DFT results

[r2SCAN+rVV10] Cu₄MoO₅ (I-4): magnetic moment = 0.0 μB per atom